formula  space group  method  plasma frequency ωp [eV]  Fermi velocity vF (rms) [×10⁵ m/s]  ρλ [×10⁻¹⁶ Ω m²]  minimum plasma frequency [eV]  largest intraband plasma frequency [eV]  resistivity–mean free path product along the best axis [×10⁻¹⁶ Ω m²]
Mg3Rh2Ag  P4/mmm  r²SCAN  5.20  7.34  14.1  5.17  5.27  13.5